Within r2SCAN+rVV10, Sn6As2Se3S (space group C2/m) is found to have a DOS(E_F) (with SOC) of 0.39 per eV per atom.
Within r2SCAN with hybrid band edges, an amorphous SiO2/GaN stack (remark: a learned potential made the glass; this method failed a lab check: barrier for electrons) is found to have a conduction band offset (CBO, barrier for electrons) of 3.741 eV. As measured, the interface of GaN with SiO2 has a conduction band offset of 3.6 eV (SiO2's edge is the higher, plasma oxidation of Si, XPS).
Ga4AuPt3Sr2 (space group P-4m2) (+2% biaxial strain parallel to (001), zero out-of-plane strain) was studied in LAK, where its density of states within about 0.2 eV of the Fermi energy equals 0.459 states/eV per atom.
Within r2SCAN+rVV10, ScAuTe2 (space group P-421m) (remark: without LO-TO splitting) is found to have a top zone-centre optical mode of 217 cm-1.
PbFe3PO14SH6 (space group R3m) was studied in r2SCAN+U and HSE06, where its static dielectric constant equals 25.3.
Within r2SCAN, Li2Ca2Si2O7 (space group P6122) is found to have a bulk modulus divided by modulus of rigidity of 1.73, a longitudinal speed of sound of 7.49 km/s, a transverse acoustic velocity of 4.28 km/s, an average speed of sound of 4.76 km/s, a Debye temperature of 621 K and a theoretical minimum κ_L of 1.7 W/(m·K).
Within MEAM (force field), niobium metal (space group Fddd) (remark: doubtful: it relaxed to a cell whose proportions differ from the given one's by over 8%) is found to have a lowest optical phonon frequency at Γ (imaginary shown as negative) of 75.05 cm-1.
Ga4V2Hf (space group I4/mmm) was studied in PBEsol+DMFT, where its maximum long-time d-shell magnetic moment in the paramagnetic phase equals 0.234 μB, its maximum equal-time d-shell moment equals 1.895 μB and its QP mass enhancement equals 1.249.
Li3As (space group P63/mmc) was studied in r2SCAN, where its effective mass of holes in the a–b plane equals 0.73 m0 and its m*_h,∥c equals 2.1 m0.
Within r2SCAN, copper(I) tetrabromoaluminate (space group I-4) is found to have a lowest optical phonon frequency at Γ (imaginary shown as negative) of 45.41 cm-1, an ε_∞ (isotropic average) of 3.306, a static refractive index n(0) averaged over directions of 1.818 and a signed birefringence (n_ε − n_ω) of 0.044.
SnPb5S5Te (space group P3m1) was studied in HSE06 (remark: doubtful: it includes the strain energy of another functional's geometry), where its formation energy from the elements equals -0.42 eV/atom.
OsBr6F2 (space group P21/c) was studied in HSE06, where its calculated E_g (direct) equals 1.82 eV.
Y vacancy in Gd2S3-type Y2O3 (space group Pnma) (site 4c at 0.18 0.25 0.2) was studied in r2SCAN with HSE06 band edges (remark: further charges may be stable), where its 300 K emission peak width (FWHM) for capture of a CBM electron by the -2 charge state equals 0.69 eV.
Au3K3Sb2 (space group R-3m) was studied in r2SCAN+rVV10, where its K RMS displacement per axis at 0 K equals 0.069 Å, its Au RMS displacement per axis at 0 K equals 0.045 Å and its Sb RMS displacement per axis at 0 K equals 0.042 Å.
C9H9NO3S (space group P-1) was studied in r2SCAN+rVV10, where its hole mass along an axis tilted 14° from [011] equals 9.7 m0, its hole effective mass m_h* at 8° from the (100) normal equals 13 m0 and its hole mass along an axis tilted 14° from [01−1] equals 16 m0.
HfTiPt2 (space group Amm2) was studied in r2SCAN, where its volume equals 17.5 A^3/atom.
lead zirconium oxide (space group R-3) was studied in r2SCAN+rVV10, where its vibrational Helmholtz energy A_vib at 50 K equals 54 meV/atom, its vibrational Helmholtz energy A_vib at 100 K equals 51 meV/atom, its vibrational Helmholtz energy A_vib at 200 K equals 37 meV/atom, its vibrational Helmholtz energy A_vib at 298 K equals 15 meV/atom, its vibrational Helmholtz energy A_vib at 600 K equals -91 meV/atom and its vibrational Helmholtz energy A_vib at 1000 K equals -288 meV/atom.
Pd2Hf3Te (space group I4/mmm) was studied in r2SCAN, where its bulk elastic modulus equals 30 GPa.
VW2S4Se2 (space group P3m1) (magnetic moments reversed on every other (10-10) plane) was studied in r2SCAN+D3(BJ) (remark: doubtful: it includes the strain energy of another functional's geometry), where its total energy referenced to the ferromagnetically initialised calculation equals 100.4 meV per V atom.
Y3O8Se2Cl (space group Pnma) was studied in r2SCAN, where its Y RMS displacement per axis at 0 K equals 0.037 Å, its Se RMS displacement per axis at 0 K equals 0.039 Å, its Cl RMS displacement per axis at 0 K equals 0.057 Å and its O RMS displacement per axis at 0 K equals 0.061 Å.
Ba4NiBiO8 (space group Cmmm) was studied in r2SCAN, where its volume equals 16.0 A^3/atom.
Within r2SCAN, AuRhRuNb (space group Pmmm) is found to have a plasma frequency ω_p of 4.43 eV, an RMS Fermi velocity of 3.93 ×10⁵ m/s, a product of resistivity and mean free path of 11.4 ×10⁻¹⁶ Ω m², a minimum plasma energy ħω_p of 3.83 eV, a largest principal plasma frequency of 5.26 eV and a resistivity–mean free path product along the best axis of 7.89 ×10⁻¹⁶ Ω m².
Cu2HgSiS4 (space group I-42m) (at 8 GPa) was studied in OFR2, where its orientationally averaged effective hole mass (harmonic average) equals 0.412 m0.
aluminium niobate (space group F-43m) was studied in r2SCAN, where its volume equals 23.6 A^3/atom.